Computed values

At the DFT-HSE06 level, the Rh-Co-Ni-Al compound RhCo2NiAl4 (R-3m) (remark: other calculations of this phase find no net moment) shows a total spin moment of 2.27 μB/formula unit.

At the DFT-PBEsol level, inverse Heusler CoFe2Si (F-43m) shows a total spin moment of 4.9 μB/formula unit.

According to DFT-PBEsol, the Mg-Pd-Cd compound MgPd2Cd2 (I4/mmm) has a total spin moment of 0.00 μB/formula unit.

According to DFT-r2SCAN, PbGeS3 (Pnma) has a total spin moment of 0.00 μB/formula unit.

At the DFT-HSE06 level, the Fe-Pt-Ni compound Fe2Pt4Ni3 (C2/m) (remark: another spin order may be lower) shows a total spin moment of 11.05 μB/formula unit.

According to DFT-PBE, the Mg-Fe-In compound Mg4FeIn (Cmcm) has a total spin moment of 0.00 μB/formula unit.

According to DFT-r2SCAN, Pd2CdTe (I4/mmm) has a total spin moment of 0.00 μB/formula unit.

According to revTPSS, molybdenum silver telluride (Mo2AgTe4) (Fd-3m) (remark: another spin order may be lower) has a total spin moment of 4.84 μB/formula unit.

According to RPBE, manganese copper fluoride (MnCuF4) (Cmmm) (remark: another spin order may be lower) has a total spin moment of 4.00 μB/formula unit.

According to DFT-r2SCAN, barium palladium aluminum oxide (BaPdAl2O5) (Pmmn) has a total spin moment of 0.00 μB/formula unit.

According to r2SCAN+rVV10, dicalcium stannide (P63/mmc) has a total spin moment of 0.00 μB/formula unit.

At the DFT-r2SCAN level, ytterbium tantalum tungsten germanide (Yb2Ta2WGe4) (P21/c) shows a total spin moment of 0.00 μB/formula unit.